Calculated properties

According to SCAN+rVV10, Sr2Ag6Al3Ga (space group P-6m2) has an alloy formation enthalpy from the P6/mmm parent compounds SrAg3Ga2 and SrAg3Al2 of -0.746 meV atom⁻¹.